CrB-type HfNi by r2SCAN meta-GGA → electronic density of states near the Fermi level (within about 0.2 eV) 0.581 states/eV per atom, average vF 3.569 10⁵ m/s, directionally averaged bare plasma frequency 3.877 eV, ρ0λ averaged over transport directions 14.62 10⁻¹⁶ Ω m²
Gd2Cu2Tl (Cmmm) by r2SCAN meta-GGA → L* 76, CIELAB red-green coordinate a* -1, colour coordinate b* 3, metric chroma C*ab 4
monoclinic BaIn2P2 (P2_1/m), at 600 K by r²SCAN+rVV10 → third-order force as a percentage of the second-order force for classical thermal displacements 27, 4ph percentage of the scattering rate of heat-carrying modes 14, percentage contribution of tunneling to thermal conductivity 11
orthorhombic Ba2HgS3 (Pnma) by HSE06 hybrid DFT → calculated largest energy gap near the Fermi level 2.364 eV, calculated energy separation between the highest filled and lowest empty states 2.364 eV
La3MgAg4 (P4/mmm) by r2SCAN meta-GGA (remark: metallic, and in good metals electrons carry most of the heat) → ratio of bulk modulus to shear modulus 4.99, longitudinal speed of sound 3.11 km s⁻¹, transverse wave speed cT 1.24 km s⁻¹, average acoustic velocity 1.40 km s⁻¹, ΘD 142 K, theoretical minimum κL 0.36 W m⁻¹ K⁻¹
trigonal Ga2AlN2P (P3m1), -1% biaxial strain in the (11-20) plane by LAK → electronic density of states near the Fermi level (within about 0.2 eV) 0.041 states/eV per atom
tetragonal Mg2ZnIn (P4/mmm) by r2SCAN meta-GGA → ρλ along the worst axis 8.51 ×10⁻¹⁶ Ω m²
PbFCl-type GdOCl by DFT (PBEsol) → softest optical mode frequency at q = 0 (negative if unstable) -183.1 1/cm
K2Sm2NpSe6 (C2/m) by r²SCAN+rVV10 shifted to the HSE06 gap → refractive index at 589 nm normal to the ab plane 2.22, refractive index at 589 nm for light polarized along a 2.51, n (E ∥ b, λ = 589 nm) 2.51
tetragonal Mg2Rh5InB2 (P4/mbm) by r2SCAN meta-GGA → ρλ along the worst axis 28.1 ×10⁻¹⁶ Ω m²
monoclinic Y2Br3 (C2/m) by r²SCAN+rVV10 → atomic volume 29.5 A^3/atom
LuRhGe (Pnma) by r2SCAN meta-GGA → mean Bader atomic volume of lutetium 14.3 Å^3, mean Bader atomic volume of rhodium 20.7 Å^3, mean Bader atomic volume of germanium 18.3 Å^3
orthorhombic Sr2Pb(001) slab (Pnma) by r2SCAN meta-GGA → surface IP 2.58 eV
monoclinic Tc2Si (P2_1/m) by r2SCAN meta-GGA → atomic volume 13.6 A^3/atom
BaAu5 (P6/mmm) by r2SCAN meta-GGA → (1/ρ)(dρ/dT) at 300 K 0.34 % per K, specific electrical resistance at 77 K 6.4 μΩ-cm, resistivity of a 8 nm nanowire along the most favorable of the three axes at 300 K 24 μΩ-cm, current-weighted MFP at 300 K 5.3 nm, Drude lifetime τD at T = 300 K 5.6 fs, electronic thermal conductivity κe at 300 K estimated using the Wiedemann-Franz law 27 W m⁻¹ K⁻¹
cubic LiMgCoPb (F-43m), on the lattice of LiMgPtPb by r2SCAN meta-GGA → electronic density of states near the Fermi level (within about 0.2 eV) 0.539 states/eV per atom, average vF 3.148 10⁵ m/s, spin polarization ratio near the Fermi energy -70.01 %, largest single-site spin moment (m_max) 1.824 Bohr magnetons
tetragonal CaMg2Zn (P4/nmm) by r2SCAN meta-GGA → average Bader charge of Ca 1.31 e, average Bader charge of Mg 0.65 e, average Bader charge of Zn -2.60 e
orthorhombic Li2Ca3Cl8 (Cmce) by r²SCAN+rVV10 → E_above_hull 36 meV per atom, cohesive energy of the solid 4.13 eV atom⁻¹, calculated density 2.12 g/cm³
orthorhombic Gd2GeB2O8 (Pbcn), at 600 K by r2SCAN meta-GGA → third-order force as a percentage of the second-order force for classical thermal displacements 17, 4ph percentage of the scattering rate of heat-carrying modes 7, percentage contribution of tunneling to thermal conductivity 19
hexagonal Hf2Se (P6_3/mmc) by r2SCAN meta-GGA → calculated density 11.56 g/cm³, energy relative to competing phases -43 meV per atom, cohesive energy of the solid 6.02 eV atom⁻¹, DOS at the Fermi level 0.35 per eV per atom
amorphous Si29Se71 by r²SCAN+rVV10 (remark: a learned potential made the glass) → mass density (ρ) 3.39 g/cm³
monoclinic Sc4SbTe2Se (P2/m) by r2SCAN meta-GGA → Vzz at the Sb nucleus 0.30 ×10²¹ V/m², Sb quadrupolar asymmetry parameter ηQ 0.29, size of the Sb NMR quadrupolar coupling CQ 3.89 MHz, highest Sb NQR frequency 1.15 MHz, Vzz at the Se nucleus 1.49 ×10²¹ V/m², Se quadrupolar asymmetry parameter ηQ 0.82
cubic HfRu(110)/α-Al4SiC4(10-10) interface by r²SCAN+rVV10 (remark: this method failed a lab check: work of separation) → separation work 3.40 J m-2
monoclinic Hf3Ni2Si4 (C2/m) by r2SCAN meta-GGA → unscreened plasma frequency 2.76 eV, root mean square (RMS) electron velocity on the Fermi surface 3.69 ×10⁵ m/s, product of resistivity and mean free path 25.7 ×10⁻¹⁶ Ω m², minimum plasma energy ħω_p 2.47 eV, maximum plasma energy ħω_p 3.19 eV, resistivity–mean free path product along the best axis 19.8 ×10⁻¹⁶ Ω m²
YbMnSb2 (P4/nmm) by r2SCAN meta-GGA → EF-referenced center of mass of the occupied Sb 5s partial DOS -9.56 eV, antimony 5p occupation number per atom 3.7, EF-referenced center of mass of the occupied Sb 5p partial DOS -2.97 eV
trigonal AcZrSbO6 (P-31c) by r2SCAN meta-GGA → energy offset between the first and second valence bands 0.00 eV
Cd2UOsO8 (Cmmm) by r²SCAN shifted to the HSE06 gap → calculated absorption onset relative to the band gap 0.27 eV, E_onset (direct absorption, α = 10/μm) 2.91 eV, direct absorption coefficient at 589 nm 3.6 per μm, maximum theoretical PV efficiency for a 0.5-micrometer-thick absorber (direct absorption only) 22.3 %
rhombohedral Lu2MoFe3 (R-3m), double counting: fixed, bands: r2scan, kelvin: 600 by r²SCAN+DMFT at 600 K with a fixed double counting, paramagnetic → calculated paramagnetic-phase band gap from dynamical mean-field theory 0.0 eV, DMFT long-time local moment along one axis in the paramagnetic state, maximum over sites 0.80 Bohr magnetons, largest instantaneous local magnetic moment along one axis from DMFT 1.96 Bohr magnetons
Ag3Zn2F8 (C2/m) by r2SCAN meta-GGA → 46 component of the elastic stiffness tensor in Voigt notation 11.7 GPa
hafnium tantalum oxide glass (Ta/(Hf+Ta) = 0.11) by r²SCAN+rVV10 (remark: a learned potential made the glass) → mass density (ρ) 9.35 g/cm³
triclinic C4H6O2S2 (P-1) by r²SCAN+rVV10 → energy offset between the first and second valence bands 0.05 eV
monoclinic InHBr (C2/m) by sX-LDA → calculated energy gap 2.12 eV